With DFT (PBEsol), we obtain for InBiTe2 (R3m) a lowest optical phonon frequency at Γ (imaginary shown as negative) of 48.44 cm⁻¹.